Computed values

EAM (force field) run on TaMo5 [P2/m] finished: unit cell volume = 95.63 Å³, number of formula units Z = 1
HSE06 run on bismuth orthoborate [No. 161] finished: unit cell volume (hexagonal axes, 30 atoms) = 396.6 Å³
r2SCAN run on IK₂NaO [No. 123] finished: unit cell volume = 134.8 Å³, number of atoms in the cell = 5
MACE-MPA-0 (machine-learned potential) run on La₂O₇ScTa [No. 65] finished: unit cell volume (22 atoms) = 319.0 Å³
PBE run on Br₂CaClCs [No. 63] finished: unit cell volume = 719.0 Å³, number of formula units Z = 4
PBEsol run on dimolybdenum nitride [No. 194] finished: unit cell volume = 70.86 Å³, number of atoms in the cell = 6
PBEsol run on AuBa₂Ca [No. 38] finished: unit cell volume = 333.6 Å³, number of atoms in the cell = 8
MS2 run on Al₂B₂N₃P [No. 25] finished: unit cell volume = 75.76 Å³, number of formula units Z = 1
PBEsol run on Fe₅MnPd₂ [No. 47] finished: unit cell volume (8 atoms) = 100.5 Å³
r2SCAN run on MnO₆Sn₂ [No. 136] finished: unit cell volume (Z = 2) = 200.0 Å³
rigid-ion Morse (force field) run on ordered Mg₀.₅Zn₀.₅O [No. 141] finished: unit cell volume = 148.6 Å³, number of atoms in the cell = 16, volume per atom = 9.289 Å³
r2SCAN+rVV10 run on half-Heusler BiPdYb finished: unit cell volume = 295.7 Å³, number of atoms in the cell = 12